First-principles data

Formula  Symmetry  Case  Method  Result
Rb2Cd2H4ClF  I4/mmm, No. 139  on the lattice of Rb2Mg2H4ClF  SG4  theoretical band gap 0.0 eV
Zr4C2TeSe  P-6m2, No. 187  -  hybrid DFT (HSE06)  volume 17 Å³/atom